Simulation summary

| Crystal | Symmetry | Case | Theory | Remark | Result |
|---|---|---|---|---|---|
| Bi4Rh2Ca3 | C2/m, monoclinic | - | r²SCAN+rVV10 | - | elastic tensor component C46 6.4 GPa |
| Ga4Mn | Im-3m, cubic | absolute temperature 600 K | r2SCAN | metallic, and in good metals electrons carry most of the heat; the lattice part leaves out scattering by electrons, so may be too high | phonon thermal conductivity (κ_ph) 3.8 W/m-K; κ_L (isotopically pure) 3.8 W/m-K; lattice thermal conductivity at a grain size of 100 nm 3.0 W/m-K; lattice component of thermal diffusivity 1.6 mm²/s; volumetric heat capacity at constant volume 2.36 MJ/(m³ K); heat-capacity-weighted anharmonic phonon linewidth as a percentage of frequency 2.8 |
| NdCrOS2 | C2/m | at 600 K | r2SCAN | - | κ_L along a in a single 100 nm grain 2.5 W/m-K; κ_L along b in a single 100 nm grain 4.6 W/m-K; intragranular κ_lat along the c axis (grain size 100 nm) 2.0 W/m-K |
| GaSc3 | Pm-3m, cubic | (1 1 1) face, 10.0 Å thick film | r²SCAN+SOC | - | work function Φ 3.7 eV |
| MgRbAsI6 | P312, trigonal | Mg_As defect | r²SCAN+rVV10 with HSE06 band edges | further charges may be stable | number of unpaired electrons per defect of charge 0 1; number of unpaired electrons per defect of charge -1 0.00 |
| O0.7143Nb0.2857 glass | - | Sb_Nb defect | HSE06 | this method failed its lab check; a learned potential made the glass | CTL standard deviation across sites, (0/-1), relative to E_VBM 0.22 eV; CTL standard deviation across sites, (-1/-2), relative to E_VBM 0.43 eV; CTL standard deviation across sites, (0/-2), relative to E_VBM 0.28 eV |
| TmLaO3 | Pnma, orthorhombic | La_Tm defect | r²SCAN with HSE06 band edges | further charges may be stable | zero-phonon line (ZPL) for hole capture at q = -1 5.42 eV; Franck–Condon shift for hole capture at charge -1 1.35 eV; mean phonon energy E_ph for capture of a hole by the -1 charge state 41 meV; peak emission energy E_em for hole capture at charge -1 (if radiative) 4.07 eV; FWHM at 300 K of the luminescence from hole capture by a centre of charge -1 0.68 eV |
| TiFeSbO6 | P4_2nm, tetragonal | - | r²SCAN+U and HSE06 | - | wavenumber ν̃ of the most intense IR line 233 1/cm; integrated intensity of the strongest infrared absorption band 1798 km/mol; total integrated IR intensity 12360 km/mol; maximum polar-mode LO frequency ω_LO 795 1/cm |